According to DFT (r2SCAN), SrCu₃O₄ (space group Cmmm, No. 65) has a total magnetic moment per atom of 0.00 μB per atom. At the DFT (r2SCAN) level, ordered W₀.₇₅Mo₀.₂₅Os (space group Pmm2, No. 25) shows a total magnetic moment per atom of 0.00 μB per atom. According to r²SCAN+U, Sr₃MnO₅ (space group I4/mcm, No. 140) has a total magnetic moment per atom of 0.00 μB per atom. At the DFT (r2SCAN) level, Ca₄Au₂O₉ (space group P-3c1, No. 165) shows a total magnetic moment per atom of 0.00 μB per atom. At the DFT (r2SCAN) level, Pr₂MgNiO₆ (space group P6₃mc, No. 186) (remark: 4f moments left out) shows a total magnetic moment per atom of 0.00 μB per atom. According to DFT (r2SCAN), V₂Fe₃Pt₃ (space group Pmmm, No. 47) has a total magnetic moment per atom of 0.47 μB per atom. According to DFT (r2SCAN), Ga₃F₈ (space group C2/m, No. 12) has a total magnetic moment per atom of 0.00 μB per atom. At the DFT (r2SCAN) level, Ti₈GaGe₂ (space group C2/m, No. 12) shows a total magnetic moment per atom of 0.00 μB per atom. At the PBEsol+SOC level, Fe₂Ni₂Al (space group R-3m, No. 166) shows a total magnetic moment per atom of 1.15 μB per atom. At the r²SCAN+rVV10 level, Sr₂YUS₆ (space group P2₁/c, No. 14) shows a total magnetic moment per atom of 0.00 μB per atom. At the hybrid DFT (HSE06) level, Ba₂V₃O₉ (space group P2₁, No. 4) ([001] axis strained uniaxially by +1.5%) shows a total magnetic moment per atom of 0.07 μB per atom. According to DFT (PBEsol), ZrFeRh₄ (space group F-43m, No. 216) has a total magnetic moment per atom of 0.70 μB per atom.